Simulation summary

DD-RSH-CAM predicts that phosphorus replacing selenium in monoclinic InSe has an E(-/+) - E_VBM of 0.40 eV and an E_CBM - E(-/+) of 1.27 eV. HSE06 gives Cu on Rh's site in delafossite CuRhO2 (R-3m) (remark: further charges may be stable) an E(-/0) - E_VBM of 0.34 eV and an E_CBM - E(-/0) of 1.91 eV. r2SCAN+rVV10 with HSE06 band edges gives a hydrogen vacancy defect in C15H18N2O2S (P-1) (2i position, fractional coordinates 0.38, 0.48, 0.26) an E(0/+) - E_VBM of 0.93 eV, an E_CBM - E(0/+) of 3.02 eV, an E(-/0) - E_VBM of 3.10 eV and an E_CBM - E(-/0) of 0.85 eV. HSE06 gives barium replacing rubidium in F6 Pd1 Rb2 (Fm-3m) (remark: further charges may be stable) an E(0/+) - E_VBM of 3.39 eV and an E_CBM - E(0/+) of 1.22 eV. r2SCAN predicts that carbon replacing oxygen in amorphous Al20La20O60 (site-averaged) (remark: the same calculation in HSE06 failed its lab check; a learned potential made the glass) has an E(+/2+) - E_VBM of 2.02 eV, an E(0/+) - E_VBM of 2.88 eV, an E(-/0) - E_VBM of 2.53 eV, an E(2-/-) - E_VBM of 3.01 eV, an E(-/+) - E_VBM of 2.71 eV and an E(2-/0) - E_VBM of 2.77 eV. HSE06 gives a complex of arsenic on a lattice site and sulfur on a lattice site in diamond-cubic Ge (Fd-3m) (remark: at or just beyond a band edge in HSE06) an E(-/+) - E_VBM of 0.80 eV and an E_CBM - E(-/+) of -0.05 eV. DD-RSH-CAM predicts that copper on a lattice site in cubic diamond (C) has an E(+/2+) - E_VBM of 0.20 eV, an E_CBM - E(+/2+) of 5.37 eV, an E(-/0) - E_VBM of 2.45 eV, an E_CBM - E(-/0) of 3.12 eV and an E(2-/-) - E_VBM of 4.19 eV. r2SCAN+rVV10 with HSE06 band edges predicts that dysprosium replacing copper in Ba1 Cu1 Sc1 Se1 Te2 (Cmcm) (remark: further charges may be stable; 4f levels left out) has an E(+/2+) - E_VBM of 0.94 eV, an E_CBM - E(+/2+) of 0.07 eV, an E(0/+) - E_VBM of 1.00 eV and an E_CBM - E(0/+) of 0.02 eV. HSE06 gives lithium in an interstitial position in Mg1 S1 (R3m) an E(0/+) - E_VBM of 4.43 eV and an E_CBM - E(0/+) of 0.10 eV. r2SCAN with HSE06 band edges gives carbon replacing nitrogen in chalcopyrite BeSiN2 an E(2+/3+) - E_VBM of 0.02 eV, an E_CBM - E(2+/3+) of 4.85 eV, an E(+/2+) - E_VBM of 0.41 eV, an E_CBM - E(+/2+) of 4.46 eV, an E(0/+) - E_VBM of 0.98 eV and an E_CBM - E(0/+) of 3.89 eV. HSE06 gives Pt on Zr's site in amorphous ZrO2 (mean over sites) (remark: this method failed its lab check; a learned potential made the glass) an E(0/+) - E_VBM of 0.94 eV, an E_CBM - E(0/+) of 4.26 eV, an E(-/0) - E_VBM of 2.66 eV, an E_CBM - E(-/0) of 2.55 eV, an E(2-/-) - E_VBM of 2.49 eV and an E_CBM - E(2-/-) of 2.72 eV. r2SCAN gives Al on Si's site next to O on C's site in 4H-SiC (P63mc) an E(0/+) - E_VBM of 2.17 eV and an E(-/0) - E_VBM of 2.47 eV.